Simulation summary

lithium lead telluride Li₄PbTe₃ (space group R3̄m, no. 166), (101̄4)-oriented surface
functional: r2SCAN+rVV10
surface energy γ: 0.3 J/m2

In₇P₂As₃Sb₂ (space group R3m, no. 160)
functional: PET-OMat-S (machine-learned potential)
lowest zone-center optical phonon frequency (negative if imaginary): 21.55 cm⁻¹

ScAg2Zn6 (space group Immm)
functional: r2SCAN
volume-normalised absorption cross-section of a small spherical particle in water over 400–700 nm: 15 μm²/μm³
volume-normalised absorption cross-section of a small spherical particle in water over 700–1350 nm: 3.7 μm²/μm³

NiZnGa2 (space group Cmcm)
functional: r2SCAN
remark: metallic, and in good metals electrons carry most of the heat
Pugh's ductility index (B/G): 2.27
P-wave velocity VP: 4.63 km s⁻¹
transverse speed of sound: 2.44 km s⁻¹
Debye velocity: 2.73 km s⁻¹
Debye temperature TD: 337 K
glass limit of κ_lat: 0.91 W/(m·K)

alpha-AgSbS₂ (space group C2/c, no. 15)
functional: HSE06
high-frequency dielectric constant ε∞: 7.54
refractive index: 2.75
double refraction: 0.282
reflectivity below the band gap: 0.217
electronic polarisability: 15.9 Å³ per formula unit
measured: size of the birefringence 0.45 (miargyrite, at 589 nm)

SrMnSe₂O₆ (space group P2₁/c, no. 14)
functional: r2SCAN+U shifted to the HSE06 gap
zero-frequency electronic refractive index: 1.79
high-frequency dielectric constant ε∞: 3.19
refractive index n (λ = 589 nm): 1.82
birefringence in the long-wavelength limit: 0.014
birefringence Δn at 589 nm: 0.015
Abbe value: 37

MoMnCu6 (space group P-6m2), on the lattice of MoMnCo6
functional: PBEsol
mean density of states in a window of roughly ±0.2 eV centred on EF: 0.694 states/eV per atom
spin polarisation of the electronic states near the Fermi level: -19.36 %
highest spin moment of any atom: 3.322 μB

francium potassium erbium chloride Fr₂KErCl₆ (space group Fm3̄m, no. 225)
functional: r2SCAN+rVV10 shifted to the HSE06 gap
photon energy at which the direct absorption coefficient reaches 10 μm⁻¹: 6.90 eV
direct contribution to the absorption coefficient at 589 nm: 0.00 per μm
ideal PCE at 0.5 μm absorber thickness (direct transitions only): 0.0 %

C₆H₁₂CuN₂O₄ (space group P2₁/c, no. 14)
functional: HSE06
calculated Eg^dir: 4.12 eV

YPdGa intermetallic (space group Pnma, no. 62), neutral Ga vacancy, in the gallium-rich limit
functional: r2SCAN
defect formation energy (no ionic relaxation): 2.19 eV
ΔM_tot: 0.0 μB

calcium nickel aluminum silicide Ca₂NiAl₄Si₂ (space group I4/mmm, no. 139)
functional: r2SCAN
(Vxx − Vyy)/Vzz at the Al site: 0.70
magnitude of e²qQ/h at the Al site: 10.2 MHz
highest NQR transition frequency for Al: 2.84 MHz
principal EFG component Vzz at the Si site: -0.24 ×10²¹ V/m²
(Vxx − Vyy)/Vzz at the Si site: 0.00

LaMgRu intermetallic (space group C2/m, no. 12)
functional: r2SCAN
ε2^inter(0.5 eV): 47
ε2^inter(0.75 eV): 35
ε2^inter(1 eV): 33
ε2^inter(1.25 eV): 30
ε2^inter(1.5 eV): 29
ε2^inter(2 eV): 21

CaRu2C2 (space group Fddd)
functional: r2SCAN
principal EFG component Vzz at the Ca site: 2.04 ×10²¹ V/m²
(Vxx − Vyy)/Vzz at the Ca site: 0.94
magnitude of e²qQ/h at the Ca site: 2.01 MHz
highest NQR transition frequency for Ca: 0.391 MHz
principal EFG component Vzz at the Ru site: 6.00 ×10²¹ V/m²
(Vxx − Vyy)/Vzz at the Ru site: 0.10

hafnium iron phosphide HfFe₄P₁₂ (space group Im3̄, no. 204)
functional: r2SCAN
incompressibility: 172 GPa

delta-GeS₂ (space group I4₁/acd, no. 142), S vacancy, 16d: 0, 0.25, 0.01
functional: r2SCAN+rVV10 with HSE06 band edges
remark: further charges may be stable
photoluminescence linewidth at 300 K for recombination of a valence-band hole with the defect in charge state -1: 0.38 eV

sodium gallium tin sulfide NaGaSnS₄ (space group I4̄, no. 82)
functional: HSE06
calculated minimum direct energy gap: 3.480 eV
directionally averaged hole effective mass (harmonic mean): 0.938 m₀